DFT results

r²SCAN+U predicts that orthorhombic MnF2 (Pbcn, No. 60) has a unit cell volume of 154.7 Å³ and a number of atoms in the cell of 12.
r²SCAN predicts that rhombohedral Sr2IrO5 (R3, No. 146) has a unit cell volume (hexagonal axes, 72 atoms) of 1022 Å³.
HSE06+D3 gives rhombohedral TeSe2 (R-3m, No. 166) a unit cell volume (hexagonal axes) of 497.6 Å³, a number of atoms in the cell of 18 and a volume per atom of 27.65 Å³.
PBEsol gives In5P3S3 (Pmm2) a unit cell volume (11 atoms) of 288.5 Å³.
rVV10 gives Nb2Mo2Se5Te3 (P3m1) a unit cell volume (12 atoms) of 289.1 Å³.
r²SCAN+rVV10 predicts that monoclinic Nb6Cr (C2/m, No. 12) has a unit cell volume (14 atoms) of 237.4 Å³ and a volume per atom of 16.96 Å³.
r²SCAN+U gives tetragonal NaPuCl4 (P4/mmm, No. 123) a unit cell volume of 153.1 Å³ and a number of atoms in the cell of 6.
r²SCAN gives rhombohedral Cd3ZnSeTe3 (R3m, No. 160) a unit cell volume (hexagonal axes) of 765.1 Å³, a number of atoms in the cell of 24 and a volume per atom of 31.88 Å³.
vdW-DF2 gives 1T-WS2 a unit cell volume of 60.92 Å³, a number of formula units Z of 1 and a volume per atom of 20.31 Å³.
r²SCAN gives KScP2O7 (R3) a unit cell volume (hexagonal axes, Z = 3) of 472.6 Å³.
PET-MAD-S 1.6 (machine-learned potential) gives orthorhombic Ag3Cu5 (Cmmm, No. 65) a unit cell volume of 219.6 Å³ and a number of atoms in the cell of 16.
PW91 predicts that NaBiS2 (R-3m) has a unit cell volume (hexagonal axes, Z = 3) of 292.9 Å³.
r²SCAN+rVV10 predicts that NaAgPdBr6 (R3) has a unit cell volume (hexagonal axes) of 726.0 Å³, a number of atoms in the cell of 27 and a volume per atom of 26.89 Å³.
HSE06 gives orthorhombic HfZr2Ni4Ge4 (Immm, No. 71) a unit cell volume (Z = 2) of 326.4 Å³ and a volume per atom of 14.84 Å³.
r²SCAN gives hexagonal Si3C (P6_3mc, No. 186) a unit cell volume (8 atoms) of 118.0 Å³.
r²SCAN predicts that Li2TmMg6 (P-31m) has a unit cell volume of 206.6 Å³ and a number of atoms in the cell of 9.
r²SCAN+rVV10 predicts that triclinic C20H24N4O6 (P-1, No. 2) has a unit cell volume (Z = 1) of 479.0 Å³.
PET-MAD-S 1.6 (machine-learned potential) predicts that tetragonal Al3As2Sb (I-4m2, No. 119) has a unit cell volume (12 atoms) of 300.3 Å³.
r²SCAN predicts that LuNbC2 (R-3m) has a unit cell volume (hexagonal axes) of 150.2 Å³ and a number of formula units Z of 3.
PBEsol gives La4H11F (Cm) a unit cell volume of 377.9 Å³ and a number of formula units Z of 2.
PBEsol gives monoclinic Sn2Ge4SeTe5 (C2/m, No. 12) a unit cell volume (24 atoms) of 638.5 Å³ and a volume per atom of 26.61 Å³.
MACE-MPA-0 (machine-learned potential) gives InAl2Sb3 (P3m1) a unit cell volume (6 atoms) of 191.0 Å³.
HSE06 predicts that tetragonal Y3PtZn2 (P4/mmm, No. 123) has a unit cell volume of 133.9 Å³ and a number of atoms in the cell of 6.
r²SCAN gives Lu3Sc5Te (P-62m) a unit cell volume of 233.2 Å³ and a number of formula units Z of 1.